WTiZnBa3O9 (P6_3mc, hexagonal)
functional: DFT-r2SCAN
maximum Pockels coefficient r_max: 1.94 pm/V
largest EO figure of merit n³r: 18.1 pm/V
highest n³r normalized by the relative permittivity in the field direction: 0.63 pm/V

Au2KAsS4 (I222, orthorhombic)
functional: r²SCAN+rVV10
K 3p electron count per atom (filled states): 6.0
K 3p-band center vs. VBM (occupied states): -13.64 eV
Au 5d electron count per atom (filled states): 9.6
Au 5d-band center vs. VBM (occupied states): -3.40 eV
As 4s electron count per atom (filled states): 1.4
As 4s-band center vs. VBM (occupied states): -13.51 eV